First-principles data

Crystal & Symmetry & Functional & Volume [Å³ per atom] \\
\hline
CaThGa4 & P6/mmm & GGA-PBEsol & 21.9 \\